First-principles data

Formula; Space group; Functional; Remark; Result
Eu2PdIn8; P4/mmm; PBE+U; -; "conventional cell volume 286.6 Å³; number of atoms in the cell 11"
Na3Co5O10; Cm; r²SCAN+U; -; "conventional cell volume 377.3 Å³; number of atoms in the cell 36; volume per atom 10.48 Å³"
Sn2TaNbO7; Cm; SevenNet-l3i5 (machine-learned potential); -; "conventional cell volume 311.8 Å³; number of formula units Z 2; volume per atom 14.17 Å³"
MgHgS2; P4/mmm; PET-MAD-S 1.6 (machine-learned potential); -; "conventional cell volume 78.79 Å³; number of formula units Z 1"
Ti4C; Pm-3m; GGA-PBEsol; -; "conventional cell volume 73.23 Å³; number of formula units Z 1"
rock-salt PbSe; Fm-3m; HSE; -; "conventional cell volume 235.0 Å³; number of atoms in the cell 8; volume per atom 29.38 Å³"
GdBiV5O14(AsO4); C2; r²SCAN; -; "conventional cell volume 785.7 Å³; number of atoms in the cell 52"
Al2WN4; R-3; r²SCAN; -; conventional cell volume (hexagonal axes, 126 atoms) 1639 Å³
Mg2CuZnO4; Pmm2; rVV10; -; conventional cell volume (Z = 1) 90.55 Å³
In2BPSb2; Imm2; GGA-PBEsol; -; "conventional cell volume 302.9 Å³; number of atoms in the cell 12; volume per atom 25.24 Å³"
Sc3ZrN3; C2/m; r²SCAN; -; conventional cell volume (28 atoms) 375.2 Å³
AgCdSeF; P4/nmm; N12; -; "conventional cell volume (8 atoms) 138.1 Å³; volume per atom 17.27 Å³"
MgCdZn5O7; R3m; r²SCAN; -; "conventional cell volume (hexagonal axes, 42 atoms) 519.3 Å³; volume per atom 12.36 Å³"
rock-salt BaO; Fm-3m; GGA-PBE; -; "conventional cell volume 174.9 Å³; number of atoms in the cell 8; volume per atom 21.87 Å³"
RuAg4; R-3m; HISS; doubtful; "conventional cell volume (hexagonal axes) 256.2 Å³; number of formula units Z 3"
Ba3Al2Si2; Immm; MACE-MPA-0 (machine-learned potential); -; conventional cell volume (14 atoms) 438.8 Å³